{"formula": "Cu1 Fe1 H6 Li3", "sg": "R-3m, no. 166", "xc": "DFT (r2SCAN)", "energy above the hull (EAH) [meV/atom]": 48, "atomisation energy per atom [eV/atom]": 2.74, "mass per unit volume [g/cm³]": 2.61}
{"formula": "Cs3VCl6·4H2O", "sg": "Immm, no. 71", "xc": "r2SCAN+U", "energy above the hull (EAH) [meV/atom]": 0.0, "mass per unit volume [g/cm³]": 2.70, "expt.": "density 2.74 g/cm³ (single crystal)"}
{"formula": "CsLuP2Se7", "sg": "C2", "xc": "r2SCAN+rVV10", "energy above the hull (EAH) [meV/atom]": 0.0, "atomisation energy per atom [eV/atom]": 3.67, "mass per unit volume [g/cm³]": 4.66}
{"formula": "pyrochlore Pb2Ir2O7", "xc": "DFT (r2SCAN)", "energy above the hull (EAH) [meV/atom]": 0.0, "atomisation energy per atom [eV/atom]": 4.72, "mass per unit volume [g/cm³]": 11.16, "energy of formation including the spin-orbit interaction [eV/atom]": -1.064}
{"formula": "As2 O7 V1 Zn1", "sg": "P21/c, no. 14", "xc": "r2SCAN+U", "energy above the hull (EAH) [meV/atom]": 60, "mass per unit volume [g/cm³]": 4.43}
{"formula": "O12 Ra3 U4", "sg": "C2/m, no. 12", "xc": "r2SCAN+U", "energy above the hull (EAH) [meV/atom]": 38, "mass per unit volume [g/cm³]": 8.77}
{"formula": "Ce2 Sn1 Zn5", "sg": "Cmcm, no. 63", "xc": "DFT (r2SCAN)", "energy above the hull (EAH) [meV/atom]": 0.0, "atomisation energy per atom [eV/atom]": 2.80, "mass per unit volume [g/cm³]": 7.21, "energy of formation including the spin-orbit interaction [eV/atom]": -0.472}
{"formula": "Ce1 Cs3 Er2 S6", "sg": "C2/m, no. 12", "xc": "r2SCAN+rVV10", "remark": "4f levels left out", "energy above the hull (EAH) [meV/atom]": 9, "mass per unit volume [g/cm³]": 5.07, "total magnetic moment without the Er 4f contribution [μB per formula unit]": 0.00}
{"formula": "Mn1 O4 Sb1", "sg": "I41md, no. 109", "xc": "r2SCAN+U", "energy above the hull (EAH) [meV/atom]": 13, "mass per unit volume [g/cm³]": 6.08, "energy of formation including the spin-orbit interaction [eV/atom]": -1.810}
{"formula": "Ba3 F10 Pa1", "sg": "Cmcm, no. 63", "xc": "DFT (r2SCAN)", "energy above the hull (EAH) [meV/atom]": 0.0, "atomisation energy per atom [eV/atom]": 5.72, "mass per unit volume [g/cm³]": 5.84, "energy of formation including the spin-orbit interaction [eV/atom]": -4.197}
{"formula": "Cs1 F3 H1", "sg": "P21/c, no. 14", "xc": "DFT (r2SCAN)", "energy above the hull (EAH) [meV/atom]": 20, "atomisation energy per atom [eV/atom]": 3.06, "mass per unit volume [g/cm³]": 3.33}
{"formula": "Rb2AuH", "sg": "Cmcm", "xc": "r2SCAN+rVV10", "energy above the hull (EAH) [meV/atom]": 30, "atomisation energy per atom [eV/atom]": 2.19, "mass per unit volume [g/cm³]": 4.81, "energy of formation including the spin-orbit interaction [eV/atom]": -0.219}
{"formula": "orthorhombic Bi2Se3", "sg": "Pnma", "xc": "r2SCAN+rVV10", "energy above the hull (EAH) [meV/atom]": 11, "atomisation energy per atom [eV/atom]": 3.07, "mass per unit volume [g/cm³]": 7.65, "energy of formation including the spin-orbit interaction [eV/atom]": -0.326, "expt.": "Bi2Se3 (R-3m): cohesive energy 2.62 eV per atom (heats of formation), formation enthalpy -140.2 kJ/mol (298 K); Bi2Se3 (paraguanajuatite, R-3m): density 7.68 g/cm³ (single crystal)"}
{"formula": "Am1 Cs2 F6 Na1", "sg": "Fm-3m, no. 225", "xc": "DFT (r2SCAN)", "energy above the hull (EAH) [meV/atom]": 13, "atomisation energy per atom [eV/atom]": 4.37, "mass per unit volume [g/cm³]": 5.56, "energy of formation including the spin-orbit interaction [eV/atom]": -3.387}
{"formula": "C17H13NO", "sg": "P-1, no. 2", "xc": "r2SCAN+rVV10", "energy above the hull (EAH) [meV/atom]": 187, "atomisation energy per atom [eV/atom]": 5.32, "mass per unit volume [g/cm³]": 1.40}
{"formula": "BaMgPF", "sg": "P4/nmm", "xc": "DFT (r2SCAN)", "energy above the hull (EAH) [meV/atom]": 0.0, "atomisation energy per atom [eV/atom]": 4.31, "mass per unit volume [g/cm³]": 3.96}